Computed values

β-Li2SO4 [P21/c] | r²SCAN | static dielectric constant: 4.4
Al4SiC4 [P63mc] | r²SCAN | static dielectric constant: 14.5